Simulation summary

mercurous tungstate [C2/c, No. 15] was studied in r2SCAN+rVV10, where its unit cell volume (Z = 4) equals 446.0 Å³ and its volume per atom equals 15.93 Å³.

Within DFT (r2SCAN), Ge$_3$SiTaW [C2, No. 5] is found to have a cell volume V of 184.9 Å³ and a number of formula units Z of 2.

Within hybrid DFT (HSE06), As$_7$NSn$_4$ [R3, No. 146] is found to have a cell volume V (hexagonal axes) of 799.4 Å³, a number of atoms in the cell of 36 and a volume per atom of 22.21 Å³.

Within PET-OMat-S+D3(BJ) (machine-learned potential), ordered Ga$_{0.125}$Al$_{0.875}$As [P-4m2, No. 115] is found to have a cell volume (16 atoms) of 364.8 Å³.

SrPtAl [P-6m2] was studied in DFT (r2SCAN), where its unit-cell volume equals 74.85 Å³ and its number of formula units Z equals 1.

Ag$_2$CClNO$_4$S [C2/c, No. 15] was studied in hybrid DFT (HSE06), where its volume of the conventional unit cell (Z = 8) equals 1316 Å³.

Within rVV10, AlCuNi$_4$P [P4/mmm, No. 123] is found to have a unit cell volume (Z = 1) of 83.89 Å³.

MoTi$_3$ [P4/nmm, No. 129] was studied in MACE-MPA-0 (machine-learned potential), where its conventional cell volume (Z = 2) equals 134.5 Å³.

In$_2$Mg$_4$O$_7$ [P-1, No. 2] was studied in DFT (r2SCAN), where its unit cell volume equals 421.6 Å³, its number of atoms in the cell equals 39 and its volume per atom equals 10.81 Å³.

Within PET-OMat-S (machine-learned potential), Hf$_3$Pd$_4$Ti$_4$Zr [I4mm, No. 107] is found to have a volume of the conventional unit cell of 430.8 Å³, a number of atoms in the cell of 24 and a volume per atom of 17.95 Å³.

Within PET-OMat-S (machine-learned potential), RuRh [Cmmm] is found to have a unit cell volume (Z = 2) of 57.41 Å³.

barium chromate(V) [Cc, No. 9] was studied in r2SCAN+U, where its cell volume equals 815.9 Å³, its number of formula units Z equals 4 and its volume per atom equals 15.69 Å³.

Ga3AlO6 [Cm] was studied in SevenNet-0 (machine-learned potential), where its cell volume V equals 213.4 Å³ and its number of formula units Z equals 2.

BiCu$_2$LaS$_4$ [Pm, No. 6] was studied in DFT (r2SCAN), where its unit cell volume (Z = 1) equals 177.3 Å³.

Within DFT-PBE, CNNb$_2$ [Pmm2, No. 25] is found to have a unit cell volume (Z = 1) of 44.99 Å³ and a volume per atom of 11.25 Å³.

C$_2$HfO$_3$Zr$_4$ [R-3m, No. 166] was studied in DFT-PBEsol, where its unit cell volume (hexagonal axes) equals 367.3 Å³, its number of atoms in the cell equals 30 and its volume per atom equals 12.24 Å³.

Within DFT-PBEsol, Fe3SO6 [R3] is found to have a conventional cell volume (hexagonal axes, 30 atoms) of 350.3 Å³.

CO$_7$Ta$_2$ [P-1, No. 2] was studied in r2SCAN+rVV10, where its conventional cell volume equals 984.0 Å³, its number of formula units Z equals 8 and its volume per atom equals 12.30 Å³.

CuMgZn [Imma, No. 74] was studied in PET-MAD-S 1.6 (machine-learned potential), where its volume of the conventional unit cell equals 177.2 Å³ and its number of formula units Z equals 4.

Within DFT-PBEsol, O$_3$Sr$_2$V [P-3m1, No. 164] (remark: not the ground state) is found to have a conventional cell volume of 82.58 Å³ and a number of formula units Z of 1.

ScPd6In2 [P-62m] was studied in DFT-PBEsol, where its unit cell volume (Z = 1) equals 146.0 Å³ and its volume per atom equals 16.23 Å³.

Within SevenNet-l3i5 (machine-learned potential), Au$_4$GePb [I-4m2, No. 119] (remark: doubtful) is found to have a unit-cell volume of 254.9 Å³ and a number of formula units Z of 2.

silicon monoselenide [Cmc2$_1$, No. 36] was studied in r2SCAN+rVV10, where its unit cell volume equals 195.2 Å³ and its number of formula units Z equals 4.

AlAsPTl [P3m1, No. 156] was studied in PET-MAD-S 1.6 (machine-learned potential), where its unit-cell volume equals 100.8 Å³ and its number of atoms in the cell equals 4.